Simulation summary

LaPt2GeSi (P4/nmm, #129) was studied in DFT (r2SCAN), where its enthalpy of formation equals -1.1 eV/atom.
Within PET-MAD-S 1.6 (machine-learned potential), Au7Al3 (C2/m, #12) is found to have an enthalpy of formation of -0.2 eV/atom.
Within DFT (r2SCAN), NbAsO4 (Pna21, #33) is found to have an enthalpy of formation of -2.2 eV/atom.
Within DFT (r2SCAN), CsPr(SeO4)2 (P-3, #147) is found to have an enthalpy of formation of -1.7 eV/atom.
Experiment gives FeV2O6 (phase not stated) a formation enthalpy of -1899 kJ/mol (298 K). Within hybrid DFT (HSE06), FeV2O6 (C2/m, #12) is found to have an enthalpy of formation of -2.3 eV/atom.
Ag3BiSe4 (I-42m, #121) was studied in PET-OMat-S (machine-learned potential), where its enthalpy of formation equals -0.1 eV/atom.
Sc2Ir3PdSi4 (P-4m2) was studied in hybrid DFT (HSE06), where its enthalpy of formation equals -1.1 eV/atom.
Within DFT (r2SCAN), Ba3Pt8In (R3m, #160) is found to have an enthalpy of formation of -0.7 eV/atom.
Li2PrGaS4 (I-42m, #121) was studied in DFT (r2SCAN), where its enthalpy of formation equals -1.6 eV/atom.
Rb2SiCl6 (Fm-3m) was studied in r2SCAN+rVV10, where its enthalpy of formation equals -1.9 eV/atom.
Within r2SCAN+rVV10, Tl3TeF (Pm-3m) is found to have an enthalpy of formation of -0.9 eV/atom.
Zn2ZrTiN4 (P3m1, #156) was studied in DFT (PBEsol), where its enthalpy of formation equals -0.9 eV/atom.